According to r2SCAN+U, trigonal AgPuF6 [P-31c] has an avg. Bader charge (Ag) of 0.98 e, an avg. Bader charge (Pu) of 2.93 e and an avg. Bader charge (F) of -0.65 e. At the r2SCAN+U level, Eu2UF8 [I4/mmm] shows an avg. Bader charge (Eu) of 1.94 e, an avg. Bader charge (U) of 2.58 e and an avg. Bader charge (F) of -0.81 e.